Calculated properties

Br₂O₉Si₅ in R3m / DFT-r2SCAN / magnetic moment: 0.00 μB per formula unit
W12FeAl in Cmmm / DFT-r2SCAN / magnetic moment: 0.00 μB per formula unit
CsCuNpS₃ in Cmcm / HISS / magnetic moment: 3.0 μB per formula unit
O₆Pd₂Ti in Pnnm / r2SCAN+U / magnetic moment: 0.00 μB per formula unit